When the (10-10) surface of TiTa2CN2 (space group P6_3/mmc) is calculated with DFT (r2SCAN), the surface energy γ is 2.56 J m⁻². We ran PET-OMAD-S (machine-learned potential) on the (100) surface of CaIrPtSi2 (space group P4/nmm) (6.1 Å film) and found that its surface energy γ is 1.52 J m⁻². When the (101) surface of In4GeSb2Te (space group I-42m) (top layer half a layer of Te, then In) is calculated with r2SCAN+rVV10, the surface energy γ is 0.62 J m⁻². When the (100) surface of La6P3SeS2 (space group C2/m) (ending in La2PS over La2PSe) is calculated with r2SCAN+rVV10, the surface energy γ is 0.86 J m⁻². When the (100) surface of BaRuZnP (space group P4/nmm) (film 4.0 angstroms in thickness) is calculated with BEEF-vdW (remark: doubtful: it includes the strain energy of another functional's geometry), the surface energy γ is 0.95 J m⁻². When the (100) surface of BaY2NiO5 (space group Immm) (ending in BaY2NiO5 over BaY2NiO5) is calculated with r2SCAN+U, the surface energy γ is 1.34 J m⁻². When the (100) surface of Th3P4 (space group I-43d) is calculated with DFT (r2SCAN), the surface energy γ is 1.32 J m⁻². When the (100) surface of Ta3Mo8N18 (space group Amm2) is calculated with DFT (r2SCAN), the surface energy γ is 2.22 J m⁻². When the (101) surface of Ni5Cu (space group P4/mmm) (film 9.6 angstroms in thickness) is calculated with MEAM (force field), the surface energy γ is 1.84 J m⁻². When the (2-1-13) surface of Rb7Er6IrS14 (space group R-3) is calculated with DFT (r2SCAN), the surface energy γ is 0.51 J m⁻². When the (20-1) surface of CaBi2O4 (space group C2/m) (ending in BiO over O) is calculated with DFT (r2SCAN), the surface energy γ is 0.41 J m⁻². When the (001) surface of Ba8AgN2 (space group C2/m) (top layer half a layer of Ag, then 3 Ba) is calculated with r2SCAN+rVV10, the surface energy γ is 0.32 J m⁻². When the (01-12) surface of PaSc3OsPt3Sb4 (space group R3m) is calculated with DFT (r2SCAN), the surface energy γ is 1.24 J m⁻². We ran DFT (r2SCAN) on the (0001) surface of TmCuGe (space group P63/mmc) (ending in half a plane of Tm over CuGe) and found that its surface energy γ is 1.64 J m⁻². We ran DFT (r2SCAN) on the (110) surface of Cu3NbO4 (space group I-42m) (another cut) (remark: perhaps lowered by a distortion) and found that its surface energy γ is 0.52 J m⁻². When the (103) surface of ZrTiAs (space group I4/mmm) (top layer half a layer of Ti, then As) is calculated with DFT (r2SCAN), the surface energy γ is 2.05 J m⁻². We ran DFT (r2SCAN) on the (101) surface of BaLa2PdO5 (space group P4/mbm) (top layer La, then 2 O) and found that its surface energy γ is 1.14 J m⁻². When the (2-1-16) surface of Hf2Te3 (space group R-3) is calculated with r2SCAN+rVV10, the surface energy γ is 0.74 J m⁻². We ran DFT (r2SCAN) on the (331) surface of fluorite-type AuGa2 and found that its surface energy γ is 0.78 J m⁻². We ran DFT (r2SCAN) on the (110) surface of La3Sn (space group Pm-3m) and found that its surface energy γ is 0.93 J m⁻². When the (102) surface of BaSnO2S (space group P4/mmm) is calculated with r2SCAN+rVV10 (remark: perhaps lowered by a distortion), the surface energy γ is 0.68 J m⁻². We ran r2SCAN+U on the (210) surface of murdochite-type Mg6MnO8 and found that its surface energy γ is 1.87 J m⁻². We ran hybrid DFT (HSE06) on the (100) surface of CoPt2Ni (space group I4/mmm) (film 3.8 angstroms in thickness) (remark: doubtful: it includes the strain energy of another functional's geometry) and found that its surface energy γ is 2.02 J m⁻². When the (211) surface of MnCu4Sn (space group F-43m) is calculated with DFT (r2SCAN), the surface energy γ is 1.45 J m⁻².